{"compound": "orthorhombic ordered Hf0.5Ti0.5PdW", "space_group": "Imm2", "method": "PET-OMat-S (machine-learned potential)", "cell volume V [Å³]": 207.7, "number of atoms in the cell": 12}
{"compound": "HfTe2", "space_group": "P-3m1", "method": "PBE+D3(BJ)", "cell volume V (3 atoms) [Å³]": 85.31}
{"compound": "Hg6Cu", "space_group": "R-3m", "method": "AM05", "cell volume V (hexagonal axes) [Å³]": 459.5, "number of atoms in the cell": 21}
{"compound": "tetragonal MoO(OH)", "space_group": "I4/m", "method": "r2SCAN+U", "cell volume V [Å³]": 381.8, "number of atoms in the cell": 32, "volume per atom [Å³]": 11.93}
{"compound": "triclinic MoSe4Cl", "space_group": "P-1", "method": "r2SCAN+rVV10", "cell volume V (Z = 2) [Å³]": 289.9}
{"compound": "Ti4MoIr3", "space_group": "I4/mmm", "method": "PET-OMAD-S (machine-learned potential)", "cell volume V (16 atoms) [Å³]": 234.3}
{"compound": "orthorhombic NaCu2PSe2S2", "space_group": "Fmm2", "method": "HSE06 hybrid DFT", "cell volume V [Å³]": 667.5, "number of atoms in the cell": 32}
{"compound": "SnSiO4", "space_group": "Pc", "method": "GGA-PBEsol", "cell volume V (12 atoms) [Å³]": 200.5}
{"compound": "hexagonal CaCu3Al2", "space_group": "P6/mmm", "method": "r2SCAN meta-GGA", "cell volume V (Z = 3) [Å³]": 288.4}
{"compound": "cubic TiVMoCo", "space_group": "F-43m", "method": "r2SCAN meta-GGA", "cell volume V [Å³]": 217.4, "number of atoms in the cell": 16}
{"compound": "tetragonal Zn26PtO27", "space_group": "I4/mmm", "method": "r2SCANh", "cell volume V [Å³]": 1056, "number of formula units Z": 2, "volume per atom [Å³]": 9.780}
{"compound": "rhombohedral PdAu12In6", "space_group": "R-3", "method": "r2SCAN meta-GGA", "cell volume V (hexagonal axes, 57 atoms) [Å³]": 1100}
{"compound": "trigonal In3Au2Co2Sb3", "space_group": "P3m1", "method": "optPBE-vdW", "cell volume V [Å³]": 221.2, "number of atoms in the cell": 10}
{"compound": "orthorhombic Ta4VW", "space_group": "Pmma", "method": "GGA-PBEsol", "cell volume V (12 atoms) [Å³]": 199.1, "volume per atom [Å³]": 16.59}
{"compound": "tetragonal VPtAl2", "space_group": "P4/mmm", "method": "r2SCAN meta-GGA", "cell volume V (4 atoms) [Å³]": 56.68}
{"compound": "orthorhombic CuPSe", "space_group": "Pnma", "method": "DFT-LDA", "cell volume V [Å³]": 224.5, "number of atoms in the cell": 12}
{"compound": "Hf2SnTe6", "space_group": "C2/m", "method": "HSE06+D3(BJ)", "cell volume V [Å³]": 534.0, "number of atoms in the cell": 18}
{"compound": "LaPdAs", "space_group": "I41md", "method": "r2SCAN meta-GGA", "cell volume V (Z = 4) [Å³]": 273.1}
{"compound": "trigonal UCu2P2", "space_group": "P-3m1", "method": "r2SCAN meta-GGA", "cell volume V (5 atoms) [Å³]": 84.35}
{"compound": "triclinic La5Y3O12", "space_group": "P1", "method": "HSE06 hybrid DFT", "cell volume V [Å³]": 338.8, "number of atoms in the cell": 20}
{"compound": "cubic IrSb3", "space_group": "Im-3", "method": "r2SCAN+rVV10", "cell volume V (Z = 8) [Å³]": 802.9}
{"compound": "trigonal CaAlAs", "space_group": "P3m1", "method": "GGA-PBEsol", "cell volume V [Å³]": 71.77, "number of formula units Z": 1}
{"compound": "Pd2InF7", "space_group": "P-1", "method": "r2SCAN meta-GGA", "cell volume V [Å³]": 280.4, "number of atoms in the cell": 20, "volume per atom [Å³]": 14.02}
{"compound": "orthorhombic RePt3O6", "space_group": "Cmmm", "method": "GGA-PBEsol", "cell volume V [Å³]": 224.9, "number of atoms in the cell": 20}
{"compound": "UN2", "space_group": "Fm-3m", "method": "GGA-PBEsol", "cell volume V (12 atoms) [Å³]": 142.6, "volume per atom [Å³]": 11.89}
{"compound": "orthorhombic Ru2P2S", "space_group": "Pbcn", "method": "r2SCAN+rVV10", "cell volume V [Å³]": 300.8, "number of formula units Z": 4}
{"compound": "orthorhombic Ga4NAs3", "space_group": "Amm2", "method": "HSE06 hybrid DFT", "cell volume V [Å³]": 315.3, "number of formula units Z": 2}
{"compound": "hexagonal BaZnAl", "space_group": "P-6m2", "method": "r2SCAN meta-GGA", "cell volume V [Å³]": 89.88, "number of atoms in the cell": 3, "volume per atom [Å³]": 29.96}
{"compound": "CuAu-ordered Ga2SbAs", "space_group": "P-4m2", "method": "GGA-PBE", "cell volume V [Å³]": 107.2, "number of formula units Z": 1}
{"compound": "orthorhombic Sc2RuIr", "space_group": "Cmmm", "method": "r2SCAN+rVV10", "cell volume V [Å³]": 129.7, "number of formula units Z": 2}
{"compound": "monoclinic Co2Zn2B", "space_group": "C2/m", "method": "DFT-LDA", "cell volume V [Å³]": 204.0, "number of formula units Z": 4}
{"compound": "rhombohedral ordered In0.2Ga0.6Al0.2N", "space_group": "R3m", "method": "HSE06 hybrid DFT", "cell volume V (hexagonal axes) [Å³]": 358.7, "number of atoms in the cell": 30}